(10-10)-oriented SrNiSi$_2$ surface in #166, 4.5 Å slab | GGA-PBEsol | surface energy 1.21 J/m2
(10-10)-oriented calcium hexaaluminate surface in #186, top layer Ca (out of CaAl$_6$O$_2$), then O, half a layer of O, Al$_6$O$_2$ (out of CaAl$_6$O$_2$) and 2 O | r²SCAN | surface energy 1.88 J/m2